Computed values

Task: estimate the r2SCAN meta-GGA result for Y2InAlN4 (P3m1).
Answer: cell volume V 124.9 Å³ and number of formula units Z 1

Task: estimate the DFT (PBEsol) result for Ge4Si3C (R3m).
Answer: unit cell volume (hexagonal axes, 24 atoms) 451.9 Å³ and volume per atom 18.83 Å³

Task: estimate the optB86b-vdW result for TiSe3 (#11).
Answer: unit cell volume (8 atoms) 170.4 Å³

Task: estimate the DFT (PBEsol) result for Rb2NaTlI4 (#10).
Answer: unit cell volume (8 atoms) 341.0 Å³

Task: estimate the r2SCAN+rVV10 result for TaRu2Te6 (C2/m).
Answer: unit cell volume 468.4 Å³ and number of formula units Z 2

Task: estimate the DFT (PBEsol) result for SmNi2Sb2 (P4/nmm) (remark: not the ground state).
Answer: volume of the conventional unit cell 193.1 Å³ and number of atoms in the cell 10

Task: estimate the r2SCAN+rVV10 result for Tc2O7 (#61).
Answer: conventional cell volume 523.1 Å³, number of formula units Z 4 and volume per atom 14.53 Å³

Q: What does r2SCAN+rVV10 give for CaPbFe2O6 (R32)?
A: The unit cell volume (hexagonal axes) is 327.9 Å³ and the number of formula units Z is 3.